First-principles data

We ran r2SCAN on ZrFe3Ge2 (P6_3/mmc) and found that its shear modulus is 59.1 GPa, its E-modulus is 155 GPa, its Poisson's ratio ν is 0.31, its density is 7.66 g/cm3, its bulk modulus B is 132 GPa and its elastic anisotropy index Aᵁ is 0.84.

When Ta3Si (P1) is calculated with BEEF-vdW, the DOS near EF (about ±0.4 eV) is 0.660 states/eV per atom.

When C16H24Br2N4O2S2 (P-1) is calculated with r²SCAN+rVV10, the closest H–O contact distance is 0.98 Å, the closest H–N contact distance is 1.03 Å, the closest C–H contact distance is 1.08 Å, the closest C–N contact distance is 1.33 Å, the C–C nearest-neighbor distance is 1.35 Å and the closest C–S contact distance is 1.73 Å.

We ran r2SCAN on VPbO2 (R-3m) and found that its enthalpy of formation is -1.87 eV per atom.

We ran r²SCAN+rVV10 on UCl2F (Cmcm) and found that its density is 5.59 g/cm3.

We ran r²SCAN+rVV10 on Tl2Po3 (C2/c) and found that its energy above hull (E_hull) is 8 meV per atom, its atomization energy per atom is 2.57 eV per atom, its density is 9.61 g/cm3 and its SOC-corrected formation energy is -0.093 eV per atom.

When V2CoPd9 (P4/mmm) is calculated with r2SCAN, the magnitude of CQ(Co) is 33.2 MHz and the Co NQR frequency ν_NQR (highest line) is 7.11 MHz.

We ran r²SCAN+rVV10 on C6H11Cl13N2Zn6 (C2) and found that its mean Bader basin volume V_Bader of N is 11.5 Å³, its mean Bader basin volume V_Bader of H is 6.7 Å³, its mean Bader basin volume V_Bader of Zn is 11.8 Å³, its mean Bader basin volume V_Bader of C is 9.8 Å³ and its mean Bader basin volume V_Bader of Cl is 30.7 Å³.

When magnesium boronitride (P4/mmm) (+0.5% uniaxial strain along [001]) is calculated with PBEsol, the ΔE vs. the undeformed cell is 0.189 meV per atom and the stress along the uniaxial loading direction (positive for tension) is 1.270 GPa.

We ran r²SCAN+rVV10 on a ScB2(11-20)/PtS(101) stack (remark: this method failed a lab check: work of separation) and found that its W_sep is 2.69 J/m^2.

When a-Sb40Te24S36 (at.%) is calculated with r²SCAN+rVV10 (remark: a learned potential made the glass; this method failed its lab check; its conductivities tend to be low), the thermal conductivity (Allen-Feldman, 100 K) is 0.156 W/m-K, the thermal conductivity (Allen-Feldman, 150 K) is 0.168 W/m-K, the thermal conductivity (Allen-Feldman, 200 K) is 0.174 W/m-K, the thermal conductivity (Allen-Feldman, 250 K) is 0.177 W/m-K, the thermal conductivity (Allen-Feldman, 400 K) is 0.180 W/m-K and the thermal conductivity (Allen-Feldman, 500 K) is 0.181 W/m-K.

We ran r²SCAN+U on LiBaPuO5 (C2/c) and found that its modulus of the Pu atomic spin moment with SO coupling is 1.04 μB.

We ran r2SCAN on Y3Mg3Ag2Al (P-62m) and found that its mean Bader basin volume V_Bader of Y is 18.8 Å³, its mean Bader basin volume V_Bader of Mg is 9.2 Å³, its mean Bader basin volume V_Bader of Ag is 40.8 Å³ and its mean Bader basin volume V_Bader of Al is 47.4 Å³.

When ZrSnF6 (P2/c) is calculated with r²SCAN + SOC, the spin splitting of the valence band is 0.00 meV, the valence-band spin-splitting constant is 0.00 eV Å, the CB spin splitting is 0.00 meV and the conduction-band spin-splitting coefficient α is 0.00 eV Å.

We ran HSE06 on MgNi4CoO8 (P-1) and found that its calculated band gap Eg is 2.13 eV.

When Pt3PdTe8 (R-3m) is calculated with r²SCAN+D3(BJ), the density is 8.831 g/cm3, the ⟨dNN⟩ is 2.683 Å, the lattice constant a is 7.932 Å, the unit-cell parameter c is 17.73 Å and the mean distance d_avg of the 3 nearest atoms from the Te site is 2.686 Å.

We ran r²SCAN+D3(BJ) on an atomically thin sheet of CdI2-type silicon(IV) sulfide (P-3m1) (1 layer) and found that its surface EA is 4.96 eV.

We ran r2SCAN on a neutral hafnium antisite on the iron site (Hf_Fe) in Hf2V3Fe (R-3m) (24-atom cell) and found that its DOS near EF (about ±0.4 eV) is 1.046 states/eV per atom.

When a gallium vacancy defect (v_Ga) in huntite-type neodymium gallium borate is calculated with r²SCAN with HSE06 band edges, the zero-phonon line for electron capture in charge state -2 is 4.07 eV, the reorganisation energy λ for electron capture by a centre of charge -2 is 1.50 eV, the mean phonon energy ħω for electron capture at q = -2 is 93 meV, the HR factor S, lower limit (e⁻ capture, charge state -2) is 16.1, the classical barrier height Eb for radiationless electron capture at defect charge -2 is 1.11 eV and the Eem (radiative e⁻ capture, initial charge -2) is 2.58 eV.

We ran r2SCAN on the (100) surface plane of NiPt3 (P4/mmm) (terminated by a half-occupied layer of Pt, with NiPt beneath) and found that its Pt magnetic moment (topmost sites, within atomic spheres) is 0.29 μB and its Ni magnetic moment (topmost sites, within atomic spheres) is 1.14 μB.

When CsRb2FeCl5 (I4/mcm) is calculated with r²SCAN+U+rVV10, the mean Bader basin volume V_Bader of Cs is 37.7 Å³, the mean Bader basin volume V_Bader of Rb is 26.8 Å³, the mean Bader basin volume V_Bader of Fe is 13.5 Å³ and the mean Bader basin volume V_Bader of Cl is 34.3 Å³.

When a Co2MnGe(110)/Sc2Se3(001) stack is calculated with r²SCAN+rVV10, the shortest interfacial contact distance is 2.44 Å and the dipole-induced potential shift at the interface is 0.309 eV.

We ran rVV10 on C20H12N4S4 (C2/c) (remark: doubtful: the cell isn't fully relaxed; without LO-TO splitting) and found that its maximum zone-center phonon frequency (no LO-TO splitting) is 3165 cm⁻¹.

We ran r2SCAN on B4TeO8 (C2/c) (at 300 K) and found that its phonon frequency at which cumulative κ_lat reaches 50% of the total is 90 cm⁻¹ and its phonon frequency at which cumulative κ_lat reaches 90% of the total is 354 cm⁻¹.